DFT-PBEsol predicts that Fe7Sc2 (C2/m, no. 12) has a unit cell volume of 231.2 Å³ and a number of atoms in the cell of 18.
DFT-r2SCAN gives SnCaBa (I4/mmm, no. 139) a unit cell volume (Z = 4) of 471.1 Å³.